{"formula": "titanium(IV) oxide", "sg": "P6222", "xc": "CHGNet 0.3.0 (machine-learned potential)", "conventional cell volume (Z = 3) [Å³]": 182.2}
{"formula": "ScMnC2", "sg": "P4/nmm", "xc": "HSE06", "remark": "doubtful", "conventional cell volume (8 atoms) [Å³]": 90.24}
{"formula": "Ga6PNAs3Sb", "sg": "Pm", "xc": "r2SCAN", "conventional cell volume (Z = 1) [Å³]": 251.7}
{"formula": "Cd2Zn2Sn3GeO12", "sg": "R3", "xc": "PBEsol", "conventional cell volume (hexagonal axes, 60 atoms) [Å³]": 708.2}